First-principles data

## Al1 B1 In2 P2 Sb2 (space group No. 1)
PET-OMat-S (machine-learned potential) results
volume of the conventional unit cell (Z = 1): 195.3 Å³